DFT results

compound  space group  functional  intrinsic electrical conductivity in the most conductive direction divided by the relaxation time at 900 K [×10¹⁸ per Ω m s]  undoped electrical conductivity over relaxation time along the second principal axis at 900 K [×10¹⁸ per Ω m s]  electrical conductivity divided by relaxation time (undoped, third-best conducting axis, 900 K) [×10¹⁸ per Ω m s]
monoclinic Cu2SiS3  Cc  HSE06 + SOC  0.00037  7.8e-05  7.5e-05